Simulation summary

DFT-r2SCAN gives an AgCa3Ni(001) slab [P2_1/m] (terminated by Ca over Ag) a tensile surface stress averaged over directions of 0.6 N/m.
r²SCAN+rVV10 gives a Mn3SbTe3(0001) slab [P6_3/m] (terminated by Mn3SbTe3 over Mn3SbTe3) a tensile surface stress averaged over directions of 0.2 N/m.
DFT-r2SCAN predicts that a Ho2In(10-10) slab [P6_3/mmc] (terminated by HoIn over 2 Ho) has a tensile surface stress averaged over directions of 1.3 N/m.
r²SCAN+rVV10 predicts that a S3Sb4Se3(103) slab [P2_1/m] (terminated by Se over S (out of SbS2), SbSe, 2 Sb, SbS (out of SbS2) and Se) has a tensile surface stress averaged over directions of 0.1 N/m.
r²SCAN+rVV10 predicts that the (10-10) surface plane of potassium phosphide (K3P) [P6_3/mmc] (terminated by a half layer of K over K2P) has a tensile surface stress averaged over directions of 0.6 N/m.
DFT-r2SCAN gives a delafossite silver indium oxide(01-15) slab (terminated by a half layer of Ag over O) a tensile surface stress averaged over directions of 0.9 N/m.
DFT-r2SCAN gives the (011) surface of Sc3GeS2 [Immm] (ending in half a plane of Sc over S, Sc and Ge) a tensile surface stress averaged over directions of -0.4 N/m.
DFT-r2SCAN gives an AlRh2Ti(101) slab [I4/mmm] (terminated by a half layer of Ti over Rh) a tensile surface stress averaged over directions of 1.5 N/m.
DFT-r2SCAN gives the (103) surface of Ir2ZnB2 [I4/mmm] (ending in B over Ir) a tensile surface stress averaged over directions of 0.4 N/m.
DFT-r2SCAN gives an AuEu2Ge3(001) slab [Fmmm] (terminated by a half layer of Eu over 2 Ge) a tensile surface stress averaged over directions of 0.8 N/m.
DFT-r2SCAN predicts that an AlNd2Ni2(011) slab [Immm] (terminated by Nd over Ni) has a tensile surface stress averaged over directions of 1.6 N/m.
DFT-r2SCAN predicts that an Ag6GeO8S(001) slab [I4_1/amd] (terminated by a half layer of Ag over 2 O) has a tensile surface stress averaged over directions of -0.8 N/m.
DFT-r2SCAN predicts that the (10-10) surface of CaGa2As2 [P63/mmc] (ending in Ga (out of GaAs) over As (out of GaAs) and Ca) has a tensile surface stress averaged over directions of 0.6 N/m.
r²SCAN+rVV10 gives a BaPPt2(001) slab [I4_1/amd] (terminated by a half layer of Pt over BaP) a tensile surface stress averaged over directions of -1.2 N/m.
DFT-r2SCAN gives a BiLuO4(010) slab [C2/c] (terminated by 2 O over Lu) a tensile surface stress averaged over directions of 1.5 N/m.
DFT-r2SCAN gives the (100) surface of BiMnO3 [Pnma] (ending in 2 O over Bi) a tensile surface stress averaged over directions of 3.6 N/m.
DFT-r2SCAN predicts that a CoGa5Sm(101) slab [P4/mmm] (terminated by a half layer of Sm over Ga) has a tensile surface stress averaged over directions of 1.6 N/m.
DFT-r2SCAN predicts that the (111) surface of L12 Ti3Al [Pm-3m] (ending in Ti3Al over Ti3Al) has a tensile surface stress averaged over directions of 0.7 N/m.
DFT-r2SCAN predicts that an InNi2Tb2(001) slab [Cmmm] (terminated by a half layer of Tb over Ni2In) has a tensile surface stress averaged over directions of 0.9 N/m.
DFT-r2SCAN predicts that a Ga4Y3Zn4(100) slab [Immm] (terminated by Ga4Y3Zn4 over Ga4Y3Zn4) has a tensile surface stress averaged over directions of 1.2 N/m.
DFT-r2SCAN gives a BaN2V(010) slab [Cmce] (terminated by Ba over N) a tensile surface stress averaged over directions of 1.0 N/m.
r²SCAN+rVV10 gives the (100) surface of Ba4InO [Cmcm] (ending in Ba4InO over Ba4InO) a tensile surface stress averaged over directions of 0.6 N/m.
DFT-r2SCAN predicts that a CoLa8Rh2Ru(10-1) slab [P2/m] (terminated by 2 La over 2 La and CoRuRh2) has a tensile surface stress averaged over directions of 1.3 N/m.
DFT-r2SCAN predicts that the (001) surface of MnAl [Pmma] (ending in Mn over 2 Al) has a tensile surface stress averaged over directions of 0.5 N/m.
DFT-r2SCAN predicts that the (11-20) surface of CaZn7O8 [P3m1] (ending in half a plane of Zn4O2 over O) has a tensile surface stress averaged over directions of 0.6 N/m.
r²SCAN+rVV10 predicts that a CuGa4InSe8(001) slab [P-42m] (terminated by a half layer of Cu over 2 Se) has a tensile surface stress averaged over directions of 0.1 N/m.
DFT-r2SCAN gives an AlHo2Si2(001) slab [Immm] (terminated by Ho over AlSi2) a tensile surface stress averaged over directions of 1.5 N/m.
DFT-r2SCAN predicts that the (010) surface of MgNb2O4 [Pbcm] (ending in half a plane of Mg over 2 O) has a tensile surface stress averaged over directions of -2.0 N/m.
DFT-r2SCAN predicts that a Li3N4Ni4Sr3(101) slab [Immm] (terminated by a half layer of Sr over Li) has a tensile surface stress averaged over directions of 0.9 N/m.
DFT-r2SCAN gives a Nd2S5U(011) slab [Pnma] (terminated by Nd over S) (remark: 4f levels left out) a tensile surface stress averaged over directions of 1.1 N/m.
DFT-r2SCAN gives a B11 AgTi(001) slab (terminated by Ag over Ti) a tensile surface stress averaged over directions of 0.8 N/m.
DFT-r2SCAN predicts that the (101) surface plane of terbium thiophosphate (TbPS4) [I4_1/acd] (terminated by 3 S over Tb2S2) (remark: 4f levels left out) has a tensile surface stress averaged over directions of 0.1 N/m.